DFT results

hexagonal Hf (hafnium) (space group P6_3/mmc, #194) | r2SCAN | frequency of the strongest Raman-active phonon 55 cm^-1
10H-zinc(II) sulfide | r2SCAN | frequency of the strongest Raman-active phonon 274 cm^-1 | % of total integrated Raman intensity in the dominant peak 41 | Raman scattering efficiency of the most intense mode 15 ×10⁻⁹ per cm per sr | differential Raman cross section per unit volume summed over all lines 37 ×10⁻⁹ per cm per sr | average electronic dielectric constant 5.42 [expt.: ZnS (phase not stated): electronic permittivity 5]
Fe2TiSi (space group Fm-3m) | r2SCAN | frequency of the strongest Raman-active phonon 329 cm^-1 | % of total integrated Raman intensity in the dominant peak 100 | Raman scattering efficiency of the most intense mode 600 ×10⁻⁹ per cm per sr | differential Raman cross section per unit volume summed over all lines 600 ×10⁻⁹ per cm per sr | average electronic dielectric constant 25.49
MoSBr (space group F-43m) | r2SCAN | frequency of the strongest Raman-active phonon 446 cm^-1 | % of total integrated Raman intensity in the dominant peak 35 | Raman scattering efficiency of the most intense mode 2400 ×10⁻⁹ per cm per sr | differential Raman cross section per unit volume summed over all lines 7000 ×10⁻⁹ per cm per sr | average electronic dielectric constant 7.53
cubic lanthanum rhodium telluride (LaRhTe) (space group F-43m, #216) | r²SCAN+rVV10 and r²SCAN | frequency of the strongest Raman-active phonon 89 cm^-1 | % of total integrated Raman intensity in the dominant peak 97 | Raman scattering efficiency of the most intense mode 42000 ×10⁻⁹ per cm per sr | differential Raman cross section per unit volume summed over all lines 43000 ×10⁻⁹ per cm per sr | average electronic dielectric constant 14.86
hexagonal strontium phosphide (SrP) (space group P-62m, #189) | r²SCAN+rVV10 and r²SCAN | frequency of the strongest Raman-active phonon 371 cm^-1 | % of total integrated Raman intensity in the dominant peak 27 | Raman scattering efficiency of the most intense mode 530 ×10⁻⁹ per cm per sr | differential Raman cross section per unit volume summed over all lines 2000 ×10⁻⁹ per cm per sr | average electronic dielectric constant 6.67
monoclinic In4P6N12S (space group Cm, #8) | r2SCAN | frequency of the strongest Raman-active phonon 95 cm^-1 | % of total integrated Raman intensity in the dominant peak 23 | Raman scattering efficiency of the most intense mode 1600 ×10⁻⁹ per cm per sr | differential Raman cross section per unit volume summed over all lines 7100 ×10⁻⁹ per cm per sr | average electronic dielectric constant 5.52